- TiZrS$_{2}$Se$_{2}$ (P3m1): r2SCAN+rVV10 volume of the conventional unit cell (12 atoms) 273.9 Å³, volume per atom 22.83 Å³
- Ga$_{2}$SeS (R3m): LDA volume of the conventional unit cell (hexagonal axes) 265.6 Å³, number of atoms in the cell 12, volume per atom 22.14 Å³